Calculated properties

Ca2MnSbO6 (No. 2) was studied in r2SCAN+U, where its total magnetic moment per formula unit equals 4.0 μB. Mg2MnCdS2Te2 (Cm) was studied in TASK (remark: another spin order may be lower), where its total magnetic moment per formula unit equals 5.00 μB. KNbSe2 (No. 194) was studied in r2SCAN, where its total magnetic moment per formula unit equals 0.00 μB. CoAgAs (P21/m) was studied in r2SCAN+rVV10, where its total magnetic moment per formula unit equals 0.22 μB. Na2Li2NpO4 (C2/m) was studied in r2SCAN, where its total magnetic moment per formula unit equals 0.00 μB. Mn2PdAu (No. 225) was studied in rVV10 (remark: not the ground state), where its total magnetic moment per formula unit equals 8.48 μB. Within r2SCAN, Gd2LuPt2 (P4/mbm) is found to have a total magnetic moment per formula unit of 0.00 μB. Within r2SCAN+rVV10, Ga2SiTe5 (No. 84) is found to have a total magnetic moment per formula unit of 0.00 μB.